DFT results

Within r2SCAN+rVV10 shifted to the HSE06 gap, trigonal Ge₂As₂Te₅ (space group P3̄m1) is found to have a calculated absorption threshold measured from the band-gap energy of 0.13 eV, a photon energy at which the direct absorption coefficient reaches 10 μm⁻¹ of 0.72 eV, a 589 nm absorption coefficient due to k-conserving transitions of 140 per μm and an ideal solar cell efficiency for a 0.5 μm thick absorber with direct absorption only of 12.9 %.

Within r2SCAN shifted to the HSE06 gap, tetragonal NdTeF (space group P4/nmm) (remark: 4f levels left out) is found to have a calculated absorption threshold measured from the band-gap energy of 0.27 eV, a photon energy at which the direct absorption coefficient reaches 10 μm⁻¹ of 2.79 eV, a 589 nm absorption coefficient due to k-conserving transitions of 3.1 per μm and an ideal solar cell efficiency for a 0.5 μm thick absorber with direct absorption only of 25.4 %.

MgMo2O2(PO4)2 (space group P1) was studied in r2SCAN+U shifted to the HSE06 gap, where its calculated absorption threshold measured from the band-gap energy equals 0.00 eV, its photon energy at which the direct absorption coefficient reaches 10 μm⁻¹ equals 1.97 eV and its ideal solar cell efficiency for a 0.5 μm thick absorber with direct absorption only equals 21.9 %.

Within r2SCAN+rVV10 shifted to the HSE06 gap, CsK4CuSb2 (space group R-3m) is found to have a calculated absorption threshold measured from the band-gap energy of 0.54 eV, a photon energy at which the direct absorption coefficient reaches 10 μm⁻¹ of 2.38 eV, a 589 nm absorption coefficient due to k-conserving transitions of 0.92 per μm and an ideal solar cell efficiency for a 0.5 μm thick absorber with direct absorption only of 14.7 %.

monoclinic Sc₃PrS₆ (space group P2₁/m) was studied in r2SCAN shifted to the HSE06 gap (remark: 4f levels left out), where its calculated absorption threshold measured from the band-gap energy equals 0.70 eV, its photon energy at which the direct absorption coefficient reaches 10 μm⁻¹ equals 3.09 eV, its 589 nm absorption coefficient due to k-conserving transitions equals 0.90 per μm and its ideal solar cell efficiency for a 0.5 μm thick absorber with direct absorption only equals 14.6 %.

monoclinic Zr₆Rb₄BCl₁₈ (space group C2/m) was studied in r2SCAN+rVV10 shifted to the HSE06 gap, where its calculated absorption threshold measured from the band-gap energy equals 1.19 eV, its photon energy at which the direct absorption coefficient reaches 10 μm⁻¹ equals 1.89 eV, its 589 nm absorption coefficient due to k-conserving transitions equals 0.65 per μm and its ideal solar cell efficiency for a 0.5 μm thick absorber with direct absorption only equals 5.5 %.

FrPH (space group P1) was studied in r2SCAN+rVV10 shifted to the HSE06 gap, where its calculated absorption threshold measured from the band-gap energy equals 0.21 eV, its photon energy at which the direct absorption coefficient reaches 10 μm⁻¹ equals 3.32 eV, its 589 nm absorption coefficient due to k-conserving transitions equals 0.00 per μm and its ideal solar cell efficiency for a 0.5 μm thick absorber with direct absorption only equals 9.1 %.

Within r2SCAN+rVV10 shifted to the HSE06 gap, trigonal ThScI₆ (space group P3̄1m) is found to have a calculated absorption threshold measured from the band-gap energy of 0.06 eV, a photon energy at which the direct absorption coefficient reaches 10 μm⁻¹ of 1.50 eV, a 589 nm absorption coefficient due to k-conserving transitions of 1.6 per μm and an ideal solar cell efficiency for a 0.5 μm thick absorber with direct absorption only of 21.3 %.

orthorhombic UHo₂N₄ (space group Pbam) was studied in r2SCAN shifted to the HSE06 gap (remark: 4f levels left out), where its calculated absorption threshold measured from the band-gap energy equals 0.50 eV, its photon energy at which the direct absorption coefficient reaches 10 μm⁻¹ equals 2.96 eV, its 589 nm absorption coefficient due to k-conserving transitions equals 0.00 per μm and its ideal solar cell efficiency for a 0.5 μm thick absorber with direct absorption only equals 5.5 %.

monoclinic K₅RbO₃ (space group C2/m) was studied in r2SCAN+rVV10 shifted to the HSE06 gap, where its calculated absorption threshold measured from the band-gap energy equals 0.25 eV, its photon energy at which the direct absorption coefficient reaches 10 μm⁻¹ equals 2.73 eV, its 589 nm absorption coefficient due to k-conserving transitions equals 3.1 per μm and its ideal solar cell efficiency for a 0.5 μm thick absorber with direct absorption only equals 19.9 %.

triclinic C₁₀H₉ClO₃ (space group P1̄) was studied in r2SCAN+rVV10 shifted to the HSE06 gap, where its calculated absorption threshold measured from the band-gap energy equals 0.01 eV, its photon energy at which the direct absorption coefficient reaches 10 μm⁻¹ equals 3.10 eV, its 589 nm absorption coefficient due to k-conserving transitions equals 0.00 per μm and its ideal solar cell efficiency for a 0.5 μm thick absorber with direct absorption only equals 3.9 %.

rhombohedral Ti₄VP₆O₂₄ (space group R3̄) was studied in r2SCAN+U shifted to the HSE06 gap, where its calculated absorption threshold measured from the band-gap energy equals 0.12 eV, its photon energy at which the direct absorption coefficient reaches 10 μm⁻¹ equals 2.48 eV, its 589 nm absorption coefficient due to k-conserving transitions equals 0.00 per μm and its ideal solar cell efficiency for a 0.5 μm thick absorber with direct absorption only equals 11.1 %.